When Na₂RuO₄ (space group Fd3̄m, #227) is calculated with DFT-r2SCAN, the cell volume V (Z = 8) is 740.3 Å³.

When NaLiSe (space group P4/nmm, #129) is calculated with DFT (LDA), the cell volume V is 124.4 Å³, the number of atoms in the cell is 6 and the volume per atom is 20.73 Å³.

When TiWRu₂ (space group P4/mmm, #123) is calculated with AM05, the cell volume V (4 atoms) is 56.71 Å³.

We ran BLYP on FePt₆Cu (space group P4/mmm, #123) and found that its cell volume V is 125.9 Å³, its number of atoms in the cell is 8 and its volume per atom is 15.73 Å³.